Task: estimate the r2SCAN+U result for α-cobalt sulfate (at a temperature of 600 K).
Answer: phonon thermal conductivity (κ_ph) 3.3 W/mK, isotopically pure lattice thermal conductivity 3.3 W/mK, lattice thermal conductivity κ_L for 100 nm grains 2.8 W/mK, lattice contribution to the thermal diffusivity 1.0 mm²/s, C_V/V 3.18 MJ/(m³ K) and heat-capacity-weighted anharmonic phonon linewidth as a percentage of frequency 4.1

Q: What does r2SCAN+U give for MgFeF4 (Cmmm, No. 65) (at a temperature of 300 K)?
A: The lattice contribution to the thermal conductivity parallel to a is 7.6 W/mK, the κ_L along b is 8.7 W/mK and the lattice part of the thermal conductivity along c is 11 W/mK.

Q: What does r2SCAN give for InHfSbO6 (P-31c, No. 163) (at a temperature of 300 K)?
A: The lattice contribution to the thermal conductivity parallel to a is 10 W/mK, the κ_L along b is 10 W/mK and the lattice part of the thermal conductivity along c is 8.2 W/mK.

Task: estimate the r2SCAN+rVV10 result for SrCa5Se6 (C2/m, No. 12) (at a temperature of 300 K).
Answer: lattice contribution to the thermal conductivity parallel to a 9.4 W/mK, κ_L along b 8.7 W/mK and lattice part of the thermal conductivity along c 9.6 W/mK

Q: What does r2SCAN give for Sc3AlO6 (R-3, No. 148) (at a temperature of 300 K)?
A: The lattice contribution to the thermal conductivity parallel to a is 18 W/mK, the κ_L along b is 18 W/mK and the lattice part of the thermal conductivity along c is 16 W/mK.

Task: estimate the r2SCAN+rVV10 result for In7Te10 (R32, No. 155) (at a temperature of 600 K).
Answer: lattice contribution to the thermal conductivity parallel to a 0.27 W/mK, κ_L along b 0.27 W/mK and lattice part of the thermal conductivity along c 0.38 W/mK

Q: What does r2SCAN give for huntite-type YAB (at a temperature of 300 K)?
A: The lattice contribution to the thermal conductivity parallel to a is 10 W/mK, the κ_L along b is 10 W/mK and the lattice part of the thermal conductivity along c is 11 W/mK.
Measurements on it find a thermal conductivity of 11.591 W/(m K) (single crystal, along c).

Task: estimate the r2SCAN result for Ti7VN8 (Fm-3m, No. 225) (at a temperature of 300 K) (remark: metallic, and in good metals electrons carry most of the heat; the lattice part leaves out scattering by electrons, so may be too high).
Answer: phonon thermal conductivity (κ_ph) 53 W/mK, isotopically pure lattice thermal conductivity 61 W/mK, lattice thermal conductivity κ_L for 100 nm grains 19 W/mK, lattice contribution to the thermal diffusivity 16 mm²/s, C_V/V 3.24 MJ/(m³ K) and heat-capacity-weighted anharmonic phonon linewidth as a percentage of frequency 1.2

Task: estimate the r2SCAN+rVV10 result for CrSeS (P63mc) (at 600 K).
Answer: lattice contribution to the thermal conductivity parallel to a 21 W/mK, κ_L along b 21 W/mK and lattice part of the thermal conductivity along c 1.1 W/mK

Q: What does r2SCAN+U give for Na2Mn3Cl8 (R-3m) (at 300 K)?
A: The lattice contribution to the thermal conductivity parallel to a is 1.7 W/mK, the κ_L along b is 1.7 W/mK and the lattice part of the thermal conductivity along c is 1.1 W/mK.

Q: What does r2SCAN+rVV10 give for NaBa3TaS6 (R-3c, No. 167) (at a temperature of 300 K)?
A: The lattice contribution to the thermal conductivity parallel to a is 1.7 W/mK, the κ_L along b is 1.7 W/mK and the lattice part of the thermal conductivity along c is 1.7 W/mK.

Q: What does r2SCAN give for YbBi2O4I (P4/mmm, No. 123) (at a temperature of 300 K)?
A: The lattice contribution to the thermal conductivity parallel to a is 8.2 W/mK, the κ_L along b is 8.2 W/mK and the lattice part of the thermal conductivity along c is 1.5 W/mK.

Task: estimate the r2SCAN+rVV10 result for MnTe2S6 (C2/m, No. 12) (at a temperature of 300 K).
Answer: phonon thermal conductivity (κ_ph) 3.4 W/mK, isotopically pure lattice thermal conductivity 3.4 W/mK, lattice thermal conductivity κ_L for 100 nm grains 2.6 W/mK, lattice contribution to the thermal diffusivity 2.0 mm²/s, C_V/V 1.66 MJ/(m³ K) and heat-capacity-weighted anharmonic phonon linewidth as a percentage of frequency 3.3

Q: What does r2SCAN give for RbAlSiO4 (Pna21, No. 33) (at a temperature of 300 K)?
A: The lattice contribution to the thermal conductivity parallel to a is 1.0 W/mK.

Q: What does r2SCAN+rVV10 give for Ra2H2Te (I4/mmm, No. 139) (at a temperature of 300 K)?
A: The phonon thermal conductivity (κ_ph) is 2.6 W/mK, the isotopically pure lattice thermal conductivity is 2.6 W/mK, the lattice thermal conductivity κ_L for 100 nm grains is 1.9 W/mK, the lattice contribution to the thermal diffusivity is 2.4 mm²/s, the C_V/V is 1.07 MJ/(m³ K) and the heat-capacity-weighted anharmonic phonon linewidth as a percentage of frequency is 2.6.

Task: estimate the r2SCAN+rVV10 result for BiSiTe3 (P-31m) (at 600 K).
Answer: lattice contribution to the thermal conductivity parallel to a 1.4 W/mK, κ_L along b 1.4 W/mK and lattice part of the thermal conductivity along c 0.48 W/mK

Task: estimate the r2SCAN result for La2CuN2F2 (I4/mmm, No. 139) (at a temperature of 600 K) (remark: metallic, and in good metals electrons carry most of the heat; the lattice part leaves out scattering by electrons, so may be too high).
Answer: lattice contribution to the thermal conductivity parallel to a 3.2 W/mK, κ_L along b 3.2 W/mK and lattice part of the thermal conductivity along c 1.8 W/mK

Q: What does r2SCAN+U give for MgNiSiO4 olivine (at a temperature of 600 K)?
A: The phonon thermal conductivity (κ_ph) is 5.5 W/mK, the isotopically pure lattice thermal conductivity is 5.5 W/mK, the lattice thermal conductivity κ_L for 100 nm grains is 4.3 W/mK, the lattice contribution to the thermal diffusivity is 1.5 mm²/s, the C_V/V is 3.59 MJ/(m³ K) and the heat-capacity-weighted anharmonic phonon linewidth as a percentage of frequency is 2.7.

Q: What does r2SCAN+rVV10 give for VSbSe3 (Pnma, No. 62) (at a temperature of 300 K)?
A: The phonon thermal conductivity (κ_ph) is 2.7 W/mK, the isotopically pure lattice thermal conductivity is 2.8 W/mK, the lattice thermal conductivity κ_L for 100 nm grains is 1.9 W/mK, the lattice contribution to the thermal diffusivity is 1.6 mm²/s, the C_V/V is 1.65 MJ/(m³ K) and the heat-capacity-weighted anharmonic phonon linewidth as a percentage of frequency is 1.2.

Q: What does r2SCAN give for Y4C7 (P21/c, No. 14) (at a temperature of 300 K)?
A: The lattice contribution to the thermal conductivity parallel to a is 8.1 W/mK, the κ_L along b is 5.6 W/mK and the lattice part of the thermal conductivity along c is 5.8 W/mK.

Task: estimate the r2SCAN+U result for Bi2NiO6 (Pnnm, No. 58) (at a temperature of 600 K).
Answer: lattice contribution to the thermal conductivity parallel to a 4.2 W/mK, κ_L along b 8.9 W/mK and lattice part of the thermal conductivity along c 4.7 W/mK

Task: estimate the r2SCAN+U result for BaCrAsO6 (P312, No. 149) (at a temperature of 600 K).
Answer: lattice contribution to the thermal conductivity parallel to a 3.2 W/mK, κ_L along b 3.2 W/mK and lattice part of the thermal conductivity along c 1.6 W/mK

Q: What does r2SCAN give for BaTm2ZnO5 (Pnma, No. 62) (at a temperature of 600 K)?
A: The lattice contribution to the thermal conductivity parallel to a is 2.4 W/mK, the κ_L along b is 2.9 W/mK and the lattice part of the thermal conductivity along c is 2.3 W/mK.

Task: estimate the r2SCAN result for Dy2OS2 (Pnma, No. 62) (at a temperature of 300 K).
Answer: lattice contribution to the thermal conductivity parallel to a 2.4 W/mK, κ_L along b 7.1 W/mK and lattice part of the thermal conductivity along c 3.9 W/mK